Computed values

Crystal, Space group, Method, Calculated band gap [eV]
InGa₂P₂As, Pmm2, hybrid DFT (HSE06), 1.5